Computed values

MnZn₂Al (space group #123) by DFT-r2SCAN (remark: metallic, and in good metals electrons carry most of the heat) → bulk over shear modulus 1.57, longitudinal sound speed 5.49 km/s, transverse sound speed 3.22 km/s, mean sound speed 3.57 km/s, Debye temperature 443 K, minimum lattice thermal conductivity 1.2 W/(m K)
caesium hexafluorohafnate (space group #164) by DFT-r2SCAN → mean on site force constant (Cs) 34 N/m, mean on site force constant (Hf) 499 N/m, mean on site force constant (F) 108 N/m
Be3Mn4Ge3O12Se (space group P-43n) by r2SCAN+U and HSE06 → strongest infrared line 766 cm-1, strongest infrared line's intensity 5931 km/mol, total infrared intensity 14481 km/mol, highest polar longitudinal frequency 873 cm-1
Ni₄PtAl (space group #12) by DFT-r2SCAN → mean Bader basin volume (Ni) 11.6 Å³, mean Bader basin volume (Pt) 19.3 Å³, mean Bader basin volume (Al) 5.0 Å³
Ge₀.₈Mg₀.₂O₁.₈/GaN insulator-semiconductor interface by r2SCAN with hybrid band edges (remark: a learned potential made the glass; this method failed a lab check: barrier for electrons) → electron barrier 1.147 eV
ordered Cs₀.₅Na₀.₅MgP (space group #99) by DFT-PBEsol → formation energy -0.6 eV per atom
TeSe (space group P1) by r2SCAN+rVV10 and r2SCAN → strongest infrared line 99 cm-1, strongest infrared line's intensity 58.0 km/mol, total infrared intensity 236 km/mol, highest polar longitudinal frequency 204 cm-1
HfSnSe₃ (space group #11) by r2SCAN+rVV10 → energy above hull 81 meV/atom, cohesive energy 4.69 eV/atom, density 6.61 g/cm³, formation energy with spin-orbit coupling -1.032 eV/atom
CaZnGeSe₄ (space group #82) by DFT-PBEsol → electron effective mass 0.31 electron masses
Na₂AgPuI₆ (space group #146) by r2SCAN+U → electrons per atom (filled shells, Ag 4d) 10, band centre from the valence band top (filled shells, Ag 4d) -2.56 eV, electrons per atom (filled shells, Pu 6d) 2.0, electrons per atom (filled shells, Pu 5f) 5.3, band centre from the valence band top (filled shells, Pu 5f) -1.00 eV, electrons per atom (filled shells, I 5p) 5.4
K₆FeCl₈ (space group #71) by r2SCAN+U+rVV10 → field gradient Vzz (Fe) 20.7 ×10²¹ V/m², field gradient's asymmetry (Fe) 0.06
CeMg₂Rh (space group #63), non-spin-polarized by DFT-r2SCAN → formation energy -0.4 eV per atom
ordered Hf₀.₅Zr₀.₅Cu₂Al (space group #187) by DFT-r2SCAN → volume 15 Å³ per atom
NaCaBe₂(BO₃)₂F (space group #9) by DFT-r2SCAN → spontaneous polarisation 1.5 μC/cm², switching barrier upper bound 5.8 meV/atom, polar well depth upper bound 5.8 meV/atom, ideal switching field upper bound 106 MV/cm, non-polar reference's energy above the crystal 5.8 meV/atom
CaAgGaF₆ (space group #163), free carriers (electrons) by r2SCAN + spin-orbit coupling → highest power factor over relaxation time (300 K) 3.0 ×10¹⁰ W/(m K² s), highest power factor over relaxation time (600 K) 8.8 ×10¹⁰ W/(m K² s)
C₂₀H₁₈N₄O₁₂S₂ (space group #2) by r2SCAN+rVV10 → electron density of states mass 4.3 m_e, effective density of conduction states at 300 K 2.2e+20 per cm³, distance to the next conduction band 0.39 eV, hole mass 7.9 m_e, hole density of states mass 5.4 m_e, effective density of valence states at 300 K 3.2e+20 per cm³